compound & symmetry & theory & result \\
\hline
Ti$_3$Ag & Pm-3n & PET-OMat-S (machine-learned potential) & conventional cell volume 135.6 Å³; number of atoms in the cell 8 \\
Y$_2$CuO$_4$ & Cmce & r2SCAN+U & volume of the unit cell (28 atoms) 351.4 Å³ \\
Ti$_4$TaAl$_3$ & I4/mcm & DFT-r2SCAN & cell volume 542.7 Å³; number of atoms in the cell 32 \\
Ag$_2$Fe$_4$Se$_2$S$_5$ & C2 & DFT-r2SCAN & volume of the unit cell (26 atoms) 569.4 Å³ \\